DFT results

| formula | symmetry | experiment | theory | result |
|---|---|---|---|---|
| CuInGa5 | P4/mmm | - | r²SCAN | energy above hull 141 meV/atom; cohesive energy 2.83 eV/atom; states at Fermi level 0.39 per eV per atom; unenhanced Sommerfeld coefficient 6.44 mJ/(mol K²); density 6.77 g/cm³ |
| PtAlSn | F-43m | - | r²SCAN | energy above hull 45 meV/atom; cohesive energy 4.88 eV/atom; states at Fermi level 0.33 per eV per atom; unenhanced Sommerfeld coefficient 2.34 mJ/(mol K²); density 9.65 g/cm³; formation energy with spin-orbit coupling -0.695 eV/atom |
| LaCa4S5 | I4/mmm | - | r²SCAN | energy above hull 28 meV/atom; cohesive energy 5.13 eV/atom; states at Fermi level 0.16 per eV per atom; unenhanced Sommerfeld coefficient 3.7 mJ/(mol K²); density 3.22 g/cm³ |
| PdIr2V | Amm2 | - | r²SCAN | energy above hull 82 meV/atom; cohesive energy 6.14 eV/atom; states at Fermi level 0.67 per eV per atom; unenhanced Sommerfeld coefficient 6.32 mJ/(mol K²); density 16.15 g/cm³; formation energy with spin-orbit coupling -0.381 eV/atom |
| SnCu2Te4 | I-42m | - | r²SCAN+rVV10 | energy above hull 57 meV/atom; cohesive energy 3.19 eV/atom; states at Fermi level 0.55 per eV per atom; unenhanced Sommerfeld coefficient 9.03 mJ/(mol K²); density 6.29 g/cm³; formation energy with spin-orbit coupling -0.088 eV/atom |
| Fe5Si3 | Im-3m | Fe5Si3 (hexagonal, P63/mcm): density = 6.55 g/cm³ | r²SCAN | energy above hull 44 meV/atom; cohesive energy 4.87 eV/atom; states at Fermi level 0.44 per eV per atom; unenhanced Sommerfeld coefficient 8.32 mJ/(mol K²); density 7.28 g/cm³ |
| Al2PtPd9 | P4/mmm | - | r²SCAN | energy above hull 43 meV/atom; cohesive energy 4.57 eV/atom; states at Fermi level 0.81 per eV per atom; unenhanced Sommerfeld coefficient 22.9 mJ/(mol K²); density 11.4 g/cm³; formation energy with spin-orbit coupling -0.426 eV/atom |
| Y6Ag5Sn | Immm | - | r²SCAN | energy above hull 33 meV/atom; cohesive energy 3.94 eV/atom; states at Fermi level 0.60 per eV per atom; unenhanced Sommerfeld coefficient 17.0 mJ/(mol K²); density 6.76 g/cm³; formation energy with spin-orbit coupling -0.412 eV/atom |
| Zn9Au2Ag3 | C2/m | - | r²SCAN | energy above hull 66 meV/atom; cohesive energy 2.11 eV/atom; states at Fermi level 0.23 per eV per atom; unenhanced Sommerfeld coefficient 7.4 mJ/(mol K²); density 9.78 g/cm³; formation energy with spin-orbit coupling -0.064 eV/atom |
| ZrRhZnIn | F-43m | - | r²SCAN | energy above hull 61 meV/atom; cohesive energy 4.30 eV/atom; states at Fermi level 0.38 per eV per atom; unenhanced Sommerfeld coefficient 3.56 mJ/(mol K²); density 9.02 g/cm³ |
| hexagonal zirconium monophosphide (ZrP) | - | density = 5.57 g/cm³ (β, X-ray) | r²SCAN | energy above hull 0.0 meV/atom; cohesive energy 6.10 eV/atom; states at Fermi level 0.31 per eV per atom; unenhanced Sommerfeld coefficient 1.44 mJ/(mol K²); density 5.42 g/cm³ |
| Ra2Eu(BO3)2 | C2/m | - | r²SCAN | energy above hull 0.0 meV/atom; cohesive energy 6.11 eV/atom; states at Fermi level 0.04 per eV per atom; unenhanced Sommerfeld coefficient 1.1 mJ/(mol K²); density 7.08 g/cm³; formation energy with spin-orbit coupling -2.969 eV/atom |